DFT results

Q: What does r²SCAN, harmonic, at constant volume give for HfCuAsSe (space group P3m1) (element: Cu)?
A: The harmonic heat capacity at 298 K by r2SCAN is 94.8 J/(mol K).

Task: estimate the r²SCAN, harmonic, at constant volume result for ZnCN₂ (space group I-42d).
Answer: harmonic heat capacity at 298 K by r2SCAN 65.6 J/(mol K)